Within r2SCAN meta-GGA, the MgGa(130) surface (I4_1/a) is found to have a surface energy γ of 0.73 J m-2. the Sc2Pt5Al(041) surface (Pbam) was studied in r2SCAN meta-GGA, where its surface energy γ equals 1.42 J m-2. Within r2SCAN+rVV10, a (10-1)-oriented surface of (NO)(PF6) (Cm) is found to have a surface energy γ of 0.21 J m-2. Within r2SCAN meta-GGA, the clinopyroxene CoGeO3(001) surface (slab thickness = 9.9 Å) is found to have a surface energy γ of 1.25 J m-2.